First-principles data

We ran HSE06 on monoclinic WNbCr2C3 [Cm] (remark: doubtful) and found that its unit cell volume is 150.8 Å³ and its number of formula units Z is 2.